Task: estimate the DFT-r2SCAN result for Fe<sub>2</sub>Sc<sub>2</sub>B<sub>2</sub>C (C2/m).
Answer: B-site V<sub>zz</sub> -1.19 ×10²¹ V/m², asymmetry parameter of the electric field gradient at B 0.95, magnitude of C<sub>Q</sub>(B) 1.16 MHz, B NQR frequency ν<sub>NQR</sub> (highest line) 0.665 MHz, C-site V<sub>zz</sub> -2.32 ×10²¹ V/m² and asymmetry parameter of the electric field gradient at C 0.68

Task: estimate the DFT-r2SCAN result for NiCe<sub>2</sub>LiS<sub>5</sub> (Cmc2<sub>1</sub>).
Answer: Li-site V<sub>zz</sub> -0.05 ×10²¹ V/m², asymmetry parameter of the electric field gradient at Li 0.95, magnitude of C<sub>Q</sub>(Li) 0.052 MHz, Li NQR frequency ν<sub>NQR</sub> (highest line) 0.030 MHz, Ni-site V<sub>zz</sub> 4.40 ×10²¹ V/m² and asymmetry parameter of the electric field gradient at Ni 0.98

Task: estimate the r²SCAN+rVV10 result for K2Ta3Cl9 (C2/m).
Answer: K-site V<sub>zz</sub> 1.33 ×10²¹ V/m², asymmetry parameter of the electric field gradient at K 0.99, magnitude of C<sub>Q</sub>(K) 1.94 MHz and K NQR frequency ν<sub>NQR</sub> (highest line) 1.11 MHz

Task: estimate the DFT-r2SCAN result for Zr<sub>4</sub>HfScGe<sub>4</sub> (P4/m).
Answer: Sc-site V<sub>zz</sub> 0.26 ×10²¹ V/m², asymmetry parameter of the electric field gradient at Sc 0.00, magnitude of C<sub>Q</sub>(Sc) 1.37 MHz, Sc NQR frequency ν<sub>NQR</sub> (highest line) 0.293 MHz, Hf-site V<sub>zz</sub> -0.32 ×10²¹ V/m² and asymmetry parameter of the electric field gradient at Hf 0.00

Task: estimate the DFT-r2SCAN result for MnRhIrPt (Pmmm).
Answer: Mn-site V<sub>zz</sub> -0.84 ×10²¹ V/m², asymmetry parameter of the electric field gradient at Mn 0.13, magnitude of C<sub>Q</sub>(Mn) 6.66 MHz, Mn NQR frequency ν<sub>NQR</sub> (highest line) 1.99 MHz and Rh-site V<sub>zz</sub> 1.69 ×10²¹ V/m²

Task: estimate the r²SCAN+U result for VTiF<sub>6</sub> (Fm-3m).
Answer: Ti-site V<sub>zz</sub> 0.00 ×10²¹ V/m², V-site V<sub>zz</sub> 0.00 ×10²¹ V/m², F-site V<sub>zz</sub> 8.90 ×10²¹ V/m² and asymmetry parameter of the electric field gradient at F 0.00

Q: What does r²SCAN+rVV10 give for C<sub>15</sub>H<sub>17</sub>ClN<sub>2</sub> (P-1)?
A: The Cl-site V<sub>zz</sub> is 34.0 ×10²¹ V/m², the asymmetry parameter of the electric field gradient at Cl is 0.03, the magnitude of C<sub>Q</sub>(Cl) is 67.2 MHz and the Cl NQR frequency ν<sub>NQR</sub> (highest line) is 33.6 MHz.

Task: estimate the DFT-r2SCAN result for SrRh6Sn3Sb (P-6m2).
Answer: Sb-site V<sub>zz</sub> 1.92 ×10²¹ V/m², asymmetry parameter of the electric field gradient at Sb 0.00, magnitude of C<sub>Q</sub>(Sb) 25.2 MHz and Sb NQR frequency ν<sub>NQR</sub> (highest line) 7.56 MHz

Q: What does r²SCAN+rVV10 give for SnAuTe (Pca2<sub>1</sub>)?
A: The Sn-site V<sub>zz</sub> is 8.14 ×10²¹ V/m², the asymmetry parameter of the electric field gradient at Sn is 0.08, the Te-site V<sub>zz</sub> is -9.66 ×10²¹ V/m² and the asymmetry parameter of the electric field gradient at Te is 0.34.

Q: What does DFT-r2SCAN give for LaOS (Cmce)?
A: The La-site V<sub>zz</sub> is 7.07 ×10²¹ V/m², the asymmetry parameter of the electric field gradient at La is 0.46, the magnitude of C<sub>Q</sub>(La) is 35.2 MHz, the La NQR frequency ν<sub>NQR</sub> (highest line) is 7.38 MHz, the O-site V<sub>zz</sub> is 0.85 ×10²¹ V/m² and the asymmetry parameter of the electric field gradient at O is 0.47.

Q: What does DFT-r2SCAN give for AlSc<sub>3</sub>Ge<sub>2</sub> (Immm)?
A: The Al-site V<sub>zz</sub> is -2.96 ×10²¹ V/m², the asymmetry parameter of the electric field gradient at Al is 0.43, the magnitude of C<sub>Q</sub>(Al) is 10.5 MHz, the Al NQR frequency ν<sub>NQR</sub> (highest line) is 3.05 MHz, the Ge-site V<sub>zz</sub> is -4.98 ×10²¹ V/m² and the asymmetry parameter of the electric field gradient at Ge is 0.96.

Q: What does DFT-r2SCAN give for AlFe<sub>2</sub>Y (Pmma)?
A: The Y-site V<sub>zz</sub> is 3.46 ×10²¹ V/m², the asymmetry parameter of the electric field gradient at Y is 0.78, the Al-site V<sub>zz</sub> is 1.38 ×10²¹ V/m², the asymmetry parameter of the electric field gradient at Al is 0.10, the magnitude of C<sub>Q</sub>(Al) is 4.89 MHz and the Al NQR frequency ν<sub>NQR</sub> (highest line) is 1.47 MHz.

Task: estimate the r²SCAN+rVV10 result for Ti<sub>2</sub>ScTe<sub>4</sub> (C2/m).
Answer: Sc-site V<sub>zz</sub> -2.01 ×10²¹ V/m², asymmetry parameter of the electric field gradient at Sc 0.43, magnitude of C<sub>Q</sub>(Sc) 10.7 MHz, Sc NQR frequency ν<sub>NQR</sub> (highest line) 2.25 MHz, Ti-site V<sub>zz</sub> -1.96 ×10²¹ V/m² and asymmetry parameter of the electric field gradient at Ti 0.74

Q: What does DFT-r2SCAN give for Au<sub>2</sub>Pd<sub>2</sub>Sc (C2/m)?
A: The Sc-site V<sub>zz</sub> is -0.49 ×10²¹ V/m², the asymmetry parameter of the electric field gradient at Sc is 0.53, the magnitude of C<sub>Q</sub>(Sc) is 2.63 MHz and the Sc NQR frequency ν<sub>NQR</sub> (highest line) is 0.547 MHz.

Task: estimate the DFT-r2SCAN result for Ca2Mg(BO3)2 (C2/m).
Answer: Ca-site V<sub>zz</sub> 0.81 ×10²¹ V/m², asymmetry parameter of the electric field gradient at Ca 0.76, magnitude of C<sub>Q</sub>(Ca) 0.796 MHz, Ca NQR frequency ν<sub>NQR</sub> (highest line) 0.160 MHz, Mg-site V<sub>zz</sub> -0.88 ×10²¹ V/m² and asymmetry parameter of the electric field gradient at Mg 0.59

Task: estimate the r²SCAN+rVV10 result for PuHgCsSe<sub>3</sub> (Cmcm).
Answer: Cs-site V<sub>zz</sub> 4.51 ×10²¹ V/m², asymmetry parameter of the electric field gradient at Cs 0.01, magnitude of C<sub>Q</sub>(Cs) 0.374 MHz and Cs NQR frequency ν<sub>NQR</sub> (highest line) 0.080 MHz

Task: estimate the DFT-r2SCAN result for Ga<sub>4</sub>Pd<sub>3</sub>La (P4/mmm).
Answer: La-site V<sub>zz</sub> 7.50 ×10²¹ V/m², asymmetry parameter of the electric field gradient at La 0.00, magnitude of C<sub>Q</sub>(La) 37.4 MHz, La NQR frequency ν<sub>NQR</sub> (highest line) 8.01 MHz, Ga-site V<sub>zz</sub> -3.22 ×10²¹ V/m² and asymmetry parameter of the electric field gradient at Ga 0.70

Task: estimate the DFT-r2SCAN result for AlPd<sub>3</sub>Ti (Cmcm).
Answer: Ti-site V<sub>zz</sub> 1.30 ×10²¹ V/m², asymmetry parameter of the electric field gradient at Ti 0.01, magnitude of C<sub>Q</sub>(Ti) 7.74 MHz, Ti NQR frequency ν<sub>NQR</sub> (highest line) 1.66 MHz, Al-site V<sub>zz</sub> 0.73 ×10²¹ V/m² and asymmetry parameter of the electric field gradient at Al 0.25

Task: estimate the DFT-r2SCAN result for Al<sub>5</sub>Rh<sub>4</sub>Co (P4/mmm).
Answer: Co-site V<sub>zz</sub> -0.64 ×10²¹ V/m², asymmetry parameter of the electric field gradient at Co 0.00, magnitude of C<sub>Q</sub>(Co) 6.53 MHz and Co NQR frequency ν<sub>NQR</sub> (highest line) 1.40 MHz

Q: What does DFT-r2SCAN give for SnAgLa<sub>2</sub> (P4/mmm)?
A: The La-site V<sub>zz</sub> is 6.69 ×10²¹ V/m², the asymmetry parameter of the electric field gradient at La is 0.12, the magnitude of C<sub>Q</sub>(La) is 33.3 MHz, the La NQR frequency ν<sub>NQR</sub> (highest line) is 7.13 MHz, the Ag-site V<sub>zz</sub> is -1.92 ×10²¹ V/m² and the asymmetry parameter of the electric field gradient at Ag is 0.00.

Q: What does DFT-r2SCAN give for Mg<sub>2</sub>YCa (P4/mmm)?
A: The Ca-site V<sub>zz</sub> is -0.88 ×10²¹ V/m², the asymmetry parameter of the electric field gradient at Ca is 0.00, the magnitude of C<sub>Q</sub>(Ca) is 0.873 MHz, the Ca NQR frequency ν<sub>NQR</sub> (highest line) is 0.187 MHz, the Y-site V<sub>zz</sub> is 3.69 ×10²¹ V/m² and the asymmetry parameter of the electric field gradient at Y is 0.00.

Q: What does r²SCAN+rVV10 give for TaAgRb<sub>2</sub>Se<sub>4</sub> (Fddd)?
A: The Ta-site V<sub>zz</sub> is -4.34 ×10²¹ V/m², the asymmetry parameter of the electric field gradient at Ta is 0.19, the magnitude of C<sub>Q</sub>(Ta) is 333 MHz, the Ta NQR frequency ν<sub>NQR</sub> (highest line) is 71.0 MHz, the Se-site V<sub>zz</sub> is 10.4 ×10²¹ V/m² and the asymmetry parameter of the electric field gradient at Se is 0.37.

Task: estimate the DFT-r2SCAN result for Pt<sub>6</sub>MgSc (P4/mmm).
Answer: Sc-site V<sub>zz</sub> -0.16 ×10²¹ V/m², asymmetry parameter of the electric field gradient at Sc 0.00, magnitude of C<sub>Q</sub>(Sc) 0.833 MHz, Sc NQR frequency ν<sub>NQR</sub> (highest line) 0.179 MHz, Mg-site V<sub>zz</sub> 0.06 ×10²¹ V/m² and asymmetry parameter of the electric field gradient at Mg 0.00

Q: What does DFT-r2SCAN give for FeCo2AlC (P4/mmm)?
A: The Fe-site V<sub>zz</sub> is -5.07 ×10²¹ V/m², the asymmetry parameter of the electric field gradient at Fe is 0.06, the Co-site V<sub>zz</sub> is 0.54 ×10²¹ V/m², the asymmetry parameter of the electric field gradient at Co is 0.94, the magnitude of C<sub>Q</sub>(Co) is 5.51 MHz and the Co NQR frequency ν<sub>NQR</sub> (highest line) is 1.07 MHz.

Task: estimate the DFT-r2SCAN result for Ru<sub>3</sub>Ta<sub>2</sub>Hf (Cmmm).
Answer: Hf-site V<sub>zz</sub> -3.01 ×10²¹ V/m², asymmetry parameter of the electric field gradient at Hf 0.32, magnitude of C<sub>Q</sub>(Hf) 246 MHz and Hf NQR frequency ν<sub>NQR</sub> (highest line) 52.1 MHz

Q: What does r²SCAN+U give for CsNpO<sub>5</sub>C (P6<sub>3</sub>/mmc)?
A: The Cs-site V<sub>zz</sub> is 3.26 ×10²¹ V/m², the asymmetry parameter of the electric field gradient at Cs is 0.26, the magnitude of C<sub>Q</sub>(Cs) is 0.270 MHz, the Cs NQR frequency ν<sub>NQR</sub> (highest line) is 0.057 MHz, the C-site V<sub>zz</sub> is 2.85 ×10²¹ V/m² and the asymmetry parameter of the electric field gradient at C is 0.01.

Task: estimate the r²SCAN+rVV10 result for InAgS<sub>2</sub> (P3m1).
Answer: Ag-site V<sub>zz</sub> 7.00 ×10²¹ V/m², asymmetry parameter of the electric field gradient at Ag 0.00, In-site V<sub>zz</sub> -12.6 ×10²¹ V/m², asymmetry parameter of the electric field gradient at In 0.00, magnitude of C<sub>Q</sub>(In) 236 MHz and In NQR frequency ν<sub>NQR</sub> (highest line) 39.3 MHz

Task: estimate the DFT-r2SCAN result for Ag2MnCr2S6 (C2/m).
Answer: Cr-site V<sub>zz</sub> 1.66 ×10²¹ V/m², asymmetry parameter of the electric field gradient at Cr 0.50, magnitude of C<sub>Q</sub>(Cr) 6.04 MHz and Cr NQR frequency ν<sub>NQR</sub> (highest line) 3.14 MHz

Q: What does DFT-r2SCAN give for GaAg<sub>15</sub>Mg<sub>4</sub> (P4/mmm)?
A: The Ga-site V<sub>zz</sub> is -0.89 ×10²¹ V/m², the asymmetry parameter of the electric field gradient at Ga is 0.00, the magnitude of C<sub>Q</sub>(Ga) is 3.66 MHz and the Ga NQR frequency ν<sub>NQR</sub> (highest line) is 1.83 MHz.

Task: estimate the r²SCAN+rVV10 result for In5Br4Cl (R-3m).
Answer: Cl-site V<sub>zz</sub> -0.86 ×10²¹ V/m², asymmetry parameter of the electric field gradient at Cl 0.00, magnitude of C<sub>Q</sub>(Cl) 1.70 MHz and Cl NQR frequency ν<sub>NQR</sub> (highest line) 0.849 MHz

Task: estimate the DFT-r2SCAN result for Mg3RuPd2In3 (P-62m).
Answer: In-site V<sub>zz</sub> -12.6 ×10²¹ V/m², asymmetry parameter of the electric field gradient at In 0.04, magnitude of C<sub>Q</sub>(In) 234 MHz and In NQR frequency ν<sub>NQR</sub> (highest line) 39.1 MHz

Q: What does DFT-r2SCAN give for Au<sub>6</sub>AgY<sub>2</sub> (C2/m)?
A: The Y-site V<sub>zz</sub> is -1.56 ×10²¹ V/m², the asymmetry parameter of the electric field gradient at Y is 0.68 and the Ag-site V<sub>zz</sub> is 2.46 ×10²¹ V/m².